Simulation summary

formula  space group  case  functional  result
LaAuO3(100) surface  P2_1/m  3.8 Å film  HSEsol  surface ionization energy 5.12 eV
orthorhombic samarium manganite  -  -  r²SCAN+U  electrons per atom (filled shells, Sm 5d) 1.2; band centre from the valence band top (filled shells, Sm 5d) -4.24 eV; electrons per atom (filled shells, Mn 3d) 4.9; band centre from the valence band top (filled shells, Mn 3d) -4.22 eV; electrons per atom (filled shells, O 2p) 5.0; band centre from the valence band top (filled shells, O 2p) -3.73 eV
Li2MnBr6  P-31m  -  HSE06  sizes of the largest moments within atomic spheres (Mn) 3.57 μB
titanium orthosilicate  Cmmm  -  rigid-ion Morse (force field)  lowest optical phonon at the zone centre (negative if imaginary) 37.98 cm⁻¹